formula & space group & system & functional & remark & result & experimental value \\
\hline
Ru₃FeSi₆ & Pbcn, No. 60 & - & DFT-r2SCAN & - & net spin moment 0.00 Bohr magnetons per atom & - \\
HfPd₂Ge & Cmcm, No. 63 & - & DFT-r2SCAN & - & 4p orbital population per Ge atom (occupied states) 3.0; germanium 4p band centre (filled states only, Fermi level at zero) -4.04 eV & - \\
WSTe on PtSSe & - & - & HSE06 with r²SCAN's spin-orbit shift & - & calculated bandgap of PtSSe 2.111 eV; calculated bandgap of WSTe 1.649 eV & - \\
CsTlCoI4 & P21/m & - & r²SCAN+U+rVV10 & - & mean net atomic charge of Cs from Bader analysis 0.81 e; mean net atomic charge of Tl from Bader analysis 0.66 e; mean net atomic charge of Co from Bader analysis 0.86 e; mean net atomic charge of I from Bader analysis -0.58 e & - \\
Li4DyEr3S8 & R-3m & - & DFT-HSE06 & 4f levels left out & calculated band gap 2.89 eV & - \\
Cu9Co8Se16 & I-42m & - & DFT-r2SCAN & - & bulk modulus B0 40 GPa & - \\
NpAuPb₂O₈ & C2/m, No. 12 & - & DFT-r2SCAN & - & V/N 14.6 Å³/atom & - \\
Pa₂Sr₂O₅Se₂ & I4/mmm, No. 139 & - & DFT-r2SCAN & - & 4p orbital population per Se atom (occupied states) 5.1; normalized first moment of the occupied Se 4p projected density of states about the VBM -1.02 eV & - \\
FrAtCl₂ & R3̄m, No. 166 & - & r²SCAN+rVV10 & - & 6p orbital population per At atom (occupied states) 4.7; normalized first moment of the occupied At 6p projected density of states about the VBM -1.65 eV; 3p orbital population per Cl atom (occupied states) 5.5; normalized first moment of the occupied Cl 3p projected density of states about the VBM -2.38 eV & - \\
Nb4Mn2Ge & P6/mmm & double counting: fixed, bands: r2scan, kelvin: 600 & r²SCAN+DMFT at 600 K with a fixed double counting & - & magnetic-ion character at the poorer band edge in DMFT, set to 0 if gapless or if a wide band determines the gap 0.00 % & - \\
tetragonal LaOF(001) with a NaCl-type InTe(100) overlayer & - & - & r²SCAN+rVV10 & - & shortest interfacial contact distance 2.32 angstrom; interfacial dipole energy -0.02 eV & - \\
NiReS4 & Cmmm & - & TPSS & - & N(E) within ~0.2 eV of EF 0.698 states/eV per atom & - \\
Ca₂GeAs₂ & P2₁/c, No. 14 & - & DFT-r2SCAN & - & heat of formation -0.98 eV/atom & - \\
cesium tetrachloroaluminate (CsAlCl₄) & Pnma, No. 62 & mobile holes (h⁺) & r²SCAN+SOC & The holes are so heavy that they may hop rather than move in bands, which the calculation assumes & thermopower at 600 K for a doping level of 1e+18 cm⁻³ 775 uV/K; thermopower at 600 K for a doping level of 1e+19 cm⁻³ 577 uV/K; thermopower at 600 K for a doping level of 1e+20 cm⁻³ 378 uV/K; thermopower at 600 K for a doping level of 1e+21 cm⁻³ 182 uV/K & - \\
Au₅Sr & P6/mmm, No. 191 & - & DFT-r2SCAN & - & absorptive part of the interband relative permittivity at 0.5 eV 38; absorptive part of the interband relative permittivity at 0.75 eV 15; absorptive part of the interband relative permittivity at 1 eV 10; absorptive part of the interband relative permittivity at 1.25 eV 8.9; absorptive part of the interband relative permittivity at 1.5 eV 7.9; absorptive part of the interband relative permittivity at 2 eV 12 & - \\
P63mc ZnS(0001)B [4H polytype] on F-43m GaP(111)A, fit 2 & - & - & r²SCAN+rVV10 with HSE06 band edges & - & valence band offset ΔEv (positive if lower in GaP) -0.694 eV; conduction band offset ΔEc (positive if lower in GaP) 0.535 eV & the interface of ZnS with GaP: valence band offset 0.83 eV (GaP's edge is the higher) \\